{"formula": "NbMoS3", "sg": "P2_1/m", "xc": "DFT (r2SCAN)", "convex hull distance ΔE_hull [meV per atom]": 58, "atomisation energy per atom [eV atom⁻¹]": 5.24, "total density of states (TDOS) at EF [per eV per atom]": 0.29, "unrenormalised electronic heat capacity coefficient [mJ/(mol K²)]": 3.45, "mass per unit volume [g/cm3]": 5.45}
{"formula": "Y3Pt12Sb", "sg": "P4/mmm", "xc": "DFT (r2SCAN)", "convex hull distance ΔE_hull [meV per atom]": 35, "atomisation energy per atom [eV atom⁻¹]": 6.03, "total density of states (TDOS) at EF [per eV per atom]": 0.52, "unrenormalised electronic heat capacity coefficient [mJ/(mol K²)]": 19.8, "mass per unit volume [g/cm3]": 16.63, "E_form (SOC) [eV atom⁻¹]": -0.796}
{"formula": "Hf2Pt9Al", "sg": "P4/mmm", "xc": "DFT (r2SCAN)", "convex hull distance ΔE_hull [meV per atom]": 0.0, "atomisation energy per atom [eV atom⁻¹]": 6.64, "total density of states (TDOS) at EF [per eV per atom]": 0.33, "unrenormalised electronic heat capacity coefficient [mJ/(mol K²)]": 9.2, "mass per unit volume [g/cm3]": 18.94, "E_form (SOC) [eV atom⁻¹]": -0.992}
{"formula": "VRhPdZn", "sg": "P4mm", "xc": "DFT (r2SCAN)", "convex hull distance ΔE_hull [meV per atom]": 70, "atomisation energy per atom [eV atom⁻¹]": 4.37, "total density of states (TDOS) at EF [per eV per atom]": 0.44, "unrenormalised electronic heat capacity coefficient [mJ/(mol K²)]": 4.20, "mass per unit volume [g/cm3]": 9.77}
{"formula": "Fe3Co4", "sg": "R-3m", "xc": "DFT (r2SCAN)", "convex hull distance ΔE_hull [meV per atom]": 87, "atomisation energy per atom [eV atom⁻¹]": 4.80, "total density of states (TDOS) at EF [per eV per atom]": 0.65, "unrenormalised electronic heat capacity coefficient [mJ/(mol K²)]": 10.71, "mass per unit volume [g/cm3]": 8.49}
{"formula": "TiIrTe4", "sg": "P2/m", "xc": "r²SCAN+rVV10", "convex hull distance ΔE_hull [meV per atom]": 98, "atomisation energy per atom [eV atom⁻¹]": 4.24, "total density of states (TDOS) at EF [per eV per atom]": 0.48, "unrenormalised electronic heat capacity coefficient [mJ/(mol K²)]": 6.84, "mass per unit volume [g/cm3]": 7.75, "E_form (SOC) [eV atom⁻¹]": -0.482}
{"formula": "NbCr2Si6", "sg": "C222", "xc": "DFT (r2SCAN)", "convex hull distance ΔE_hull [meV per atom]": 87, "atomisation energy per atom [eV atom⁻¹]": 4.87, "total density of states (TDOS) at EF [per eV per atom]": 0.14, "unrenormalised electronic heat capacity coefficient [mJ/(mol K²)]": 2.97, "mass per unit volume [g/cm3]": 5.30}
{"formula": "NiIr5Zn6", "sg": "Cmmm", "xc": "DFT (r2SCAN)", "convex hull distance ΔE_hull [meV per atom]": 49, "atomisation energy per atom [eV atom⁻¹]": 4.29, "total density of states (TDOS) at EF [per eV per atom]": 0.51, "unrenormalised electronic heat capacity coefficient [mJ/(mol K²)]": 14.5, "mass per unit volume [g/cm3]": 14.73, "E_form (SOC) [eV atom⁻¹]": -0.183}
{"formula": "Sc8CO3S3", "sg": "R-3m", "xc": "DFT (r2SCAN)", "convex hull distance ΔE_hull [meV per atom]": 91, "atomisation energy per atom [eV atom⁻¹]": 6.03, "total density of states (TDOS) at EF [per eV per atom]": 0.39, "unrenormalised electronic heat capacity coefficient [mJ/(mol K²)]": 13.8, "mass per unit volume [g/cm3]": 3.84}
{"formula": "FeTaNb2Se10", "sg": "Pm", "xc": "r²SCAN+rVV10", "convex hull distance ΔE_hull [meV per atom]": 15, "atomisation energy per atom [eV atom⁻¹]": 4.57, "total density of states (TDOS) at EF [per eV per atom]": 0.29, "unrenormalised electronic heat capacity coefficient [mJ/(mol K²)]": 9.5, "mass per unit volume [g/cm3]": 6.51, "E_form (SOC) [eV atom⁻¹]": -0.719}
{"formula": "Ba3Pd4In4", "sg": "Immm", "xc": "DFT (r2SCAN)", "convex hull distance ΔE_hull [meV per atom]": 6, "atomisation energy per atom [eV atom⁻¹]": 3.60, "total density of states (TDOS) at EF [per eV per atom]": 0.39, "unrenormalised electronic heat capacity coefficient [mJ/(mol K²)]": 10.0, "mass per unit volume [g/cm3]": 7.62}
{"formula": "IrBr2F2", "sg": "Cmmm", "xc": "r²SCAN+rVV10", "convex hull distance ΔE_hull [meV per atom]": 0.0, "atomisation energy per atom [eV atom⁻¹]": 3.47, "total density of states (TDOS) at EF [per eV per atom]": 0.39, "unrenormalised electronic heat capacity coefficient [mJ/(mol K²)]": 4.60, "mass per unit volume [g/cm3]": 7.28, "E_form (SOC) [eV atom⁻¹]": -1.017}
{"formula": "FeNb3Te6", "sg": "P6322", "xc": "r²SCAN+rVV10", "convex hull distance ΔE_hull [meV per atom]": 41, "atomisation energy per atom [eV atom⁻¹]": 4.48, "total density of states (TDOS) at EF [per eV per atom]": 0.45, "unrenormalised electronic heat capacity coefficient [mJ/(mol K²)]": 10.6, "mass per unit volume [g/cm3]": 7.44, "E_form (SOC) [eV atom⁻¹]": -0.445}
{"formula": "Mg8Rh2In", "sg": "C2/m", "xc": "DFT (r2SCAN)", "convex hull distance ΔE_hull [meV per atom]": 89, "atomisation energy per atom [eV atom⁻¹]": 2.67, "total density of states (TDOS) at EF [per eV per atom]": 0.30, "unrenormalised electronic heat capacity coefficient [mJ/(mol K²)]": 7.8, "mass per unit volume [g/cm3]": 3.76}
{"formula": "ZrCuAl2", "sg": "R-3m", "xc": "DFT (r2SCAN)", "convex hull distance ΔE_hull [meV per atom]": 0.0, "atomisation energy per atom [eV atom⁻¹]": 4.71, "total density of states (TDOS) at EF [per eV per atom]": 0.25, "unrenormalised electronic heat capacity coefficient [mJ/(mol K²)]": 2.36, "mass per unit volume [g/cm3]": 5.41}
{"formula": "Ti4FePd3", "sg": "P4/mmm", "xc": "DFT (r2SCAN)", "convex hull distance ΔE_hull [meV per atom]": 14, "atomisation energy per atom [eV atom⁻¹]": 4.92, "total density of states (TDOS) at EF [per eV per atom]": 0.77, "unrenormalised electronic heat capacity coefficient [mJ/(mol K²)]": 14.56, "mass per unit volume [g/cm3]": 7.86}